DFT-r2SCAN gives Ba<sub>2</sub>GaSe (Cmcm) a maximum first-shell bond length around barium of 3.513 Å.